Computed values

- tetragonal TlInSe2: HSEsol theoretical lowest direct bandgap 0.95 eV; vs expt.: smallest direct gap 1.36 eV (TlSe type, single crystal, forbidden direct transition fit, optical absorption)
- Sr2RhPuO6 (P21/c): r2SCAN theoretical lowest direct bandgap 0.63 eV, theoretical band gap in the presence of spin-orbit coupling 0.59 eV
- rhombohedral K3Ho3ZrS8 (R-3m): r²SCAN+rVV10 (remark: 4f levels left out) theoretical lowest direct bandgap 2.15 eV
- triclinic Li5VO4 (P-1): HSE06 theoretical lowest direct bandgap 3.23 eV
- monoclinic Be2(BO3)(OH)·H2O (Cc): HSE06 theoretical lowest direct bandgap 7.57 eV, theoretical band gap in the presence of spin-orbit coupling 7.52 eV
- monoclinic Sr2MnBr6 (P2_1/c): HSE06 theoretical lowest direct bandgap 4.81 eV
- hexagonal LiMnP (P-62m): HSE06 theoretical lowest direct bandgap 0.28 eV
- orthorhombic CsLiTiS3 (Cmcm): HSE06 theoretical lowest direct bandgap 2.20 eV, theoretical band gap in the presence of spin-orbit coupling 2.12 eV
- OsCl2F3 (P-1): HSE06 theoretical lowest direct bandgap 2.61 eV
- monoclinic V5Se4S4 (C2/m): HSE06 theoretical lowest direct bandgap 0.88 eV
- Sr4AlIrO8 (P21/c): HSE06 theoretical lowest direct bandgap 0.98 eV
- trigonal CsNaTcF6 (P-31c): HSE06 theoretical lowest direct bandgap 5.86 eV
- MgFe4O5 (C2221): r²SCAN+U theoretical lowest direct bandgap 1.02 eV
- tetragonal Cs2NpS2Cl2 (I4/mmm): HSE06 theoretical lowest direct bandgap 1.75 eV
- tetragonal BiOCl (P4/nmm), on the r2SCAN+rVV10 structure: HSE06 theoretical lowest direct bandgap 4.12 eV; vs expt.: smallest direct gap 3.5 eV (298 K, optical absorption)
- (HCl)2(SeCl4) (C2/c): r²SCAN+rVV10 theoretical lowest direct bandgap 3.19 eV
- Ba4Bi2S (Pbam): HSE06 theoretical lowest direct bandgap 0.60 eV
- tetragonal CaIn2TiO6 (P4_2/mnm): r2SCAN theoretical lowest direct bandgap 1.88 eV
- monoclinic Li3Tc2O6 (C2/m): HSE06 theoretical lowest direct bandgap 0.65 eV
- monoclinic Ca(XeF2)4(AsF6)2 (P2_1): HSE06 theoretical lowest direct bandgap 4.81 eV, theoretical band gap in the presence of spin-orbit coupling 4.57 eV, theoretical minimum direct band gap with spin-orbit coupling 4.61 eV
- LiScHfS4 (Imma): HSE06 theoretical lowest direct bandgap 2.14 eV, theoretical band gap in the presence of spin-orbit coupling 2.09 eV, theoretical minimum direct band gap with spin-orbit coupling 2.09 eV
- tetragonal Ce2PuO4Te (P4/mmm): HSE06 theoretical lowest direct bandgap 0.87 eV
- cubic LiNbRuSn (F-43m): r2SCAN theoretical lowest direct bandgap 1.43 eV, theoretical band gap in the presence of spin-orbit coupling 0.62 eV
- rhombohedral Ba2LaRuO6 (R-3): HSE06 theoretical lowest direct bandgap 2.57 eV
- triclinic TlV4O10 (P-1): HSE06 theoretical lowest direct bandgap 1.78 eV, theoretical band gap in the presence of spin-orbit coupling 1.69 eV
- orthorhombic Bi3AlO6 (Cmc2_1): HSE06 theoretical lowest direct bandgap 4.02 eV, theoretical band gap in the presence of spin-orbit coupling 3.13 eV, theoretical minimum direct band gap with spin-orbit coupling 3.23 eV
- cubic Ho2Sn2O7 (Fd-3m): HSE06 (remark: 4f levels left out) theoretical lowest direct bandgap 4.53 eV, theoretical band gap in the presence of spin-orbit coupling 4.52 eV
- RbMnRhCl6 (P312): r²SCAN+U+rVV10 theoretical lowest direct bandgap 2.13 eV
- KCaTaS4 (P21/m): HSE06 theoretical lowest direct bandgap 3.36 eV, theoretical band gap in the presence of spin-orbit coupling 3.31 eV, theoretical minimum direct band gap with spin-orbit coupling 3.36 eV
- LuCd4O(BO3)3 (Cm), on the r2SCAN structure: HISS theoretical lowest direct bandgap 4.84 eV
- tetragonal KNaLaNbO5 (P4/nmm): HSE06 theoretical lowest direct bandgap 5.15 eV, theoretical band gap in the presence of spin-orbit coupling 5.08 eV, volumetric mass density 4.46 g/cc, decomposition energy ΔEd (compound minus competing phases) -26 meV per atom
- rhombohedral RbCo2RhCl8 (R-3): HSE06 theoretical lowest direct bandgap 3.01 eV